Sr2Ir3ZnGa4 (P-4m2), Ir-193 Moessbauer spectrometry / r2SCAN / average isomer shift relative to Ir metal 0.86 mm/s
Fe3RhIr6 (P21/m), 193Ir Mössbauer spectrum / r2SCAN / average isomer shift relative to Ir metal 0.44 mm/s
Rh2Ir3 (I4/mmm), Ir-193 Moessbauer spectrometry / r2SCAN / average isomer shift relative to Ir metal 0.34 mm/s
La2Ir4ZnP3 (P-4m2), 193Ir Mössbauer spectrum / r2SCAN / average isomer shift relative to Ir metal -0.16 mm/s
ZrTi2Ir3 (P4/mmm), 193Ir Mössbauer spectrum / r2SCAN / average isomer shift relative to Ir metal 1.23 mm/s
Ir4PdGa5 (P4/mmm), Ir-193 Moessbauer spectrometry / r2SCAN / average isomer shift relative to Ir metal -1.00 mm/s
Ti2CrNiIr2Al2 (P-4m2), Ir-193 Moessbauer spectrometry / r2SCAN / average isomer shift relative to Ir metal 1.05 mm/s
Ca2RuIr3Ge4 (P-4m2), Ir-193 Moessbauer spectrometry / r2SCAN / average isomer shift relative to Ir metal 0.54 mm/s
YbHf2Ir3 (P4/mmm), Ir-193 Moessbauer spectrometry / r2SCAN / average isomer shift relative to Ir metal 1.18 mm/s
Ir4Ge5 (P-4c2), Ir-193 Moessbauer spectrometry / r2SCAN / average isomer shift relative to Ir metal -0.73 mm/s